Calculated properties

crystal, symmetry, functional, total spin moment [μB per formula unit]
HfGe2Te4Se, "Cmcm, orthorhombic", r2SCAN+rVV10, 0.00